compound & space group & method & ΔH$_{f}$ [eV per atom] \\
\hline
Sr$_{2}$SbBr & #166 & PET-OMat-S (machine-learned potential) & -1.50 \\